MoRuIr6Co4 (P-1); PBEsol+DMFT; electronic heat capacity coefficient γ: 44.64 mJ/(mol K²)
Al1 N2 Nb3 (P6$_{3}$/mmc, no. 194); PBEsol+DMFT; electronic heat capacity coefficient γ: 8.340 mJ/(mol K²)
Co1 Cu1 Mo1 Rh1 (F$\bar{4}$3m, no. 216); PBEsol+DMFT (remark: not the ground state); electronic heat capacity coefficient γ: 21.148 mJ/(mol K²)
Mo1 S2 Sn1 Te2 (P$\bar{6}$m2, no. 187); PBEsol+DMFT; electronic heat capacity coefficient γ: 2.754 mJ/(mol K²)